DFT results

r2SCAN+rVV10 predicts that CaSbTe2 (P4/mmm) has a cell volume of 126.6 Å³ and a number of atoms in the cell of 4. optB86b-vdW predicts that CdZnSe2 (R3m) has a cell volume (hexagonal axes) of 310.3 Å³ and a number of atoms in the cell of 12. PET-MAD-S 1.6 (machine-learned potential) gives Ga2Pd4Mg3 (P-3m1) a cell volume of 138.3 Å³ and a number of atoms in the cell of 9. PBEsol gives AlNb6Ti (Amm2) a cell volume (16 atoms) of 274.7 Å³. PET-OMat-S (machine-learned potential) predicts that AlNi4Hf2Mg (P-3m1) has a cell volume of 118.3 Å³ and a number of formula units Z of 1. HSE06 gives double perovskite BiNdSr2O6 a cell volume (Z = 2) of 309.2 Å³. rVV10 gives CrWO6 (Pm) (remark: doubtful) a cell volume of 98.54 Å³, a number of formula units Z of 1 and a volume per atom of 12.32 Å³. r2SCAN gives SnPd8Fe2 (C2/m) a cell volume of 329.8 Å³ and a number of formula units Z of 2. PBE+D3(BJ) predicts that SnCdO2 (Imma) has a cell volume (Z = 4) of 272.7 Å³. r2SCAN+rVV10 predicts that Bi5SnMn2La (P3m1) has a cell volume of 2128 Å³ and a number of formula units Z of 8. PBEsol gives Nb2ZrPb3O9 (P4/mmm) a cell volume (Z = 1) of 202.7 Å³. r2SCAN+rVV10 predicts that Tl2BaSb (P4mm) has a cell volume (4 atoms) of 136.8 Å³. r2SCAN gives Sn2LiAs2 (R-3m) a cell volume (hexagonal axes) of 356.6 Å³ and a number of atoms in the cell of 15. r2SCAN predicts that YInB2O6 (R-3) has a cell volume (hexagonal axes, Z = 3) of 335.4 Å³. r2SCAN+rVV10 predicts that RbNb3O2N4 (P-1) has a cell volume of 303.6 Å³, a number of atoms in the cell of 20 and a volume per atom of 15.18 Å³. PET-OMAD-S (machine-learned potential) gives Al3Ta2C4 (P63/mmc) a cell volume of 198.5 Å³ and a number of formula units Z of 2. GFN1-xTB (tight binding) gives 2H-Si a cell volume of 88.10 Å³, a number of atoms in the cell of 4 and a volume per atom of 22.02 Å³. PBEsol gives Mo3Ta2HfC6 (P4/mmm) a cell volume (12 atoms) of 128.6 Å³. r2SCAN predicts that In3Cu8Hf (R3m) has a cell volume (hexagonal axes) of 522.4 Å³, a number of formula units Z of 3 and a volume per atom of 14.51 Å³. PBE gives CaSiBH (P3m1) a cell volume (Z = 1) of 51.92 Å³. r2SCAN gives InPd4Mn2Sb (P4/mmm) a cell volume (8 atoms) of 131.0 Å³. PET-OMAD-S (machine-learned potential) gives GaIn3S4 (Pm) a cell volume of 178.6 Å³ and a number of formula units Z of 1. rigid-ion Morse (force field) predicts that orthorhombic MgSiO3 perovskite has a cell volume of 173.6 Å³ and a number of formula units Z of 4. PBEsol predicts that MoTa5C6 (C2/m) has a cell volume of 260.2 Å³, a number of formula units Z of 2 and a volume per atom of 10.84 Å³.